1. BeO<sub>4</sub>Zn<sub>3</sub> (I-42m): PBEsol unit-cell volume 164.6 Å³, number of formula units Z 2
2. BaFCl (P4/nmm): r2SCAN unit-cell volume (6 atoms) 140.0 Å³
3. Ge<sub>3</sub>O<sub>8</sub>Pb<sub>2</sub> (C2/m): r2SCAN unit-cell volume (Z = 2) 355.1 Å³, volume per atom 13.66 Å³
4. O<sub>8</sub>Si<sub>3</sub>Sn (Pmmm): PBE unit-cell volume 110.3 Å³, number of formula units Z 1
5. alpha′-Ag3In (Pm-3m): revPBE unit-cell volume (Z = 1) 78.22 Å³, volume per atom 19.55 Å³
6. B<sub>5</sub>Be<sub>2</sub>O<sub>11</sub>Y (Pna2<sub>1</sub>): r2SCAN unit-cell volume (Z = 4) 738.7 Å³
7. AsSe<sub>5</sub>Y<sub>6</sub> (C2/m): PBEsol unit-cell volume 556.2 Å³, number of formula units Z 2
8. CaN6 (Fddd): optPBE-vdW unit-cell volume (Z = 8) 756.2 Å³, volume per atom 13.50 Å³
9. AlCa<sub>6</sub>Ga<sub>2</sub>La<sub>3</sub>N<sub>3</sub> (C2/m): PET-MAD-S 1.6 (machine-learned potential) unit-cell volume 718.1 Å³, number of formula units Z 2, volume per atom 23.94 Å³
10. TiNiB (Pnma): r2SCAN unit-cell volume 124.1 Å³, number of atoms in the cell 12, volume per atom 10.34 Å³
11. defect chalcopyrite CdIn2Se4 (I-4): HSE06+D3 unit-cell volume 385.4 Å³, number of atoms in the cell 14
12. cubic CaO<sub>3</sub>Ti (Pm-3m): r2SCAN unit-cell volume (5 atoms) 57.55 Å³